DFT results

C12H12N2S2 in P-1, at 3 GPa by HSE06+D3 => theoretical smallest direct gap 3.404 eV, hole mass (harmonic mean over directions) 1.501 m_e
Y2PdAu3Ge4 in P-4m2 by r2SCAN meta-GGA => volume 19.6 Å³/atom
BaFeGe2 in C2/m by r2SCAN meta-GGA (remark: metallic, and in good metals electrons carry most of the heat) => bulk over shear modulus 1.88, longitudinal sound speed 4.03 km/s, transverse sound speed 2.25 km/s, mean sound speed 2.50 km/s, Debye temperature 261 K, minimum lattice thermal conductivity 0.58 W/(m K)
CoRh2Ir in I-4m2 by DFT (PBEsol) => volume 12.9 Å³/atom
LaSnO in P4/nmm, (101) surface by r2SCAN+rVV10 => surface energy 0.84 J/m2
SmNiGe in Pnma by r2SCAN meta-GGA => field gradient Vzz (Ni) 2.94 ×10²¹ V/m², field gradient's asymmetry (Ni) 0.91, quadrupole coupling size (Ni) 11.5 MHz, highest NQR line (Ni) 6.49 MHz, field gradient Vzz (Ge) 5.87 ×10²¹ V/m², field gradient's asymmetry (Ge) 0.27
lithium phosphinate in C2/m, hole transport by r2SCAN+SOC (remark: The holes are so heavy that they may hop rather than move in bands, which the calculation assumes) => Seebeck coefficient at 600 K (doping 1e+18 per cm³) 797 μV/K, Seebeck coefficient at 600 K (doping 1e+19 per cm³) 598 μV/K, Seebeck coefficient at 600 K (doping 1e+20 per cm³) 400 μV/K, Seebeck coefficient at 600 K (doping 1e+21 per cm³) 204 μV/K
K3SbSe4 in R3c by r2SCAN+SOC => undoped Seebeck coefficient (a, 900 K) -295 μV/K, undoped Seebeck coefficient (c, 900 K) -217 μV/K